{"formula": "Sn2CoI6", "sg": "No. 12", "xc": "M08-SO", "remark": "another spin order may be lower", "total spin moment [μB/formula unit]": 3.00}
{"formula": "Sr3Co2O5Cl2", "sg": "Fmmm", "xc": "r2SCAN+U", "total spin moment [μB/formula unit]": 0.00}
{"formula": "InAgPo2", "sg": "No. 122", "xc": "HSE06", "total spin moment [μB/formula unit]": 0.00}
{"formula": "ZnScLiP2", "sg": "No. 156", "xc": "r2SCAN", "total spin moment [μB/formula unit]": 0.00}
{"formula": "VCo2Pt", "sg": "P4/mmm", "xc": "AM05", "total spin moment [μB/formula unit]": 0.56}
{"formula": "antiperovskite Co3MgC", "sg": "Pm-3m", "xc": "r2SCAN", "remark": "doubtful: the cell isn't fully relaxed; other calculations of this phase find no net moment", "total spin moment [μB/formula unit]": 3.78}
{"formula": "AlPtV6", "sg": "No. 200", "xc": "r2SCAN", "total spin moment [μB/formula unit]": 0.00}
{"formula": "TiSbO2", "sg": "P-3m1", "xc": "r2SCAN+U+rVV10", "total spin moment [μB/formula unit]": 0.00}
{"formula": "HgTi3H3", "sg": "No. 223", "xc": "PBEsol", "total spin moment [μB/formula unit]": 0.00}
{"formula": "Mn2SrBaO6", "sg": "No. 187", "xc": "r2SCAN+U", "total spin moment [μB/formula unit]": 0.00}
{"formula": "ZrNb2C2", "sg": "Immm", "xc": "r2SCAN", "total spin moment [μB/formula unit]": 0.00}
{"formula": "Mn3Ca2O8", "sg": "No. 12", "xc": "r2SCAN+U", "total spin moment [μB/formula unit]": 9.00}